Computed values

crystal  symmetry  system  theory  remark  result
tetragonal SrPd2Al9  I41/amd  (101) slab, outermost layer a half layer of Pd, subsurface 2 Al  r2SCAN meta-GGA  -  outward relaxation of surface Pd atoms relative to the slab center -0.32 Å
orthorhombic SiAs2  -  Te(As), site 4h at 0.1 0.61 0.5, in the growth that favours it most  r2SCAN+rVV10 with HSE06 band edges  further charges may be stable  charge-state +1 formation energy (EF at the VB maximum) -0.07 eV; charge-state 0 formation energy (EF at the VB maximum) 0.95 eV; charge-state -1 formation energy (EF at the VB maximum) 2.71 eV
Fm-3m NiO(100)/Pnnm RuP2(101) stack  -  -  r2SCAN+rVV10 with HSE06 band edges  -  band offset VBM(NiO) − VBM(RuP2) -1.31 eV; band offset CBM(NiO) − CBM(RuP2) 2.28 eV
monoclinic Ti8Sn2Bi  C2/m  -  r2SCAN meta-GGA  -  B0 103 GPa
triclinic CdCON2H4Cl2  P-1  -  r2SCAN+rVV10  -  energy of the self-trapped hole level above the valence band maximum 2.12 eV; self-trapped hole (STH) binding energy 0.79 eV
monoclinic AgPd2F5  C2/m  -  r2SCAN meta-GGA  -  EFG Vzz (Ag) 4.21 ×10²¹ V/m²; Ag quadrupolar asymmetry parameter ηQ 0.71
Y5Ge3  P63/mcm  at 3 GPa  r2SCAN meta-GGA  -  change in cell volume -3.682 %
tetragonal RbYS4  P4/nbm  at 600 K  r2SCAN meta-GGA  -  median phonon group velocity (heat-carrying modes, minimum-κ direction) 1.9 km/s; median relaxation time τ of the heat carriers in the most thermally resistive direction 5.6 ps